Calculated properties

We ran SevenNet-0 (machine-learned potential) on CuAlTe2 (Pmn21) and found that its volume of the unit cell is 225.0 Å³, its number of formula units Z is 2 and its volume per atom is 28.12 Å³. We ran PET-OMat-S (machine-learned potential) on SrMg2Ag4 (I4/mmm) and found that its volume of the unit cell is 306.6 Å³ and its number of formula units Z is 2. We ran PET-OMat-S (machine-learned potential) on MgZnSSe (Pmm2) and found that its volume of the unit cell is 93.59 Å³, its number of formula units Z is 1 and its volume per atom is 23.40 Å³. We ran r2SCAN+rVV10 on ZnVAs2S6 (C2) and found that its volume of the unit cell (Z = 2) is 410.2 Å³. When In2Al2SSe3 (Cm) is calculated with r2SCAN+D3(BJ), the volume of the unit cell is 419.6 Å³ and the number of formula units Z is 2. When Cd4S2SeTe (P3m1) is calculated with DFT (LDA), the volume of the unit cell (8 atoms) is 218.7 Å³. When monoclinic Pt3Si is calculated with PET-OMat-S (machine-learned potential), the volume of the unit cell (Z = 4) is 242.8 Å³. When Zn2SiO4 (Pbam) is calculated with MACE-MPA-0 (machine-learned potential), the volume of the unit cell is 133.5 Å³ and the number of formula units Z is 2. When Y2HfTiO7 (Cm) is calculated with DFT-PBEsol, the volume of the unit cell is 335.9 Å³ and the number of atoms in the cell is 22. When Ge3Sn2C3 (Fmm2) is calculated with HSE12+SOC, the volume of the unit cell (32 atoms) is 517.1 Å³. When La3NS3 (Pnma) is calculated with DFT-r2SCAN, the volume of the unit cell is 680.7 Å³, the number of atoms in the cell is 28 and the volume per atom is 24.31 Å³. We ran SevenNet-0 (machine-learned potential) on BiGaO3 (P21/c) and found that its volume of the unit cell is 300.1 Å³ and its number of atoms in the cell is 20.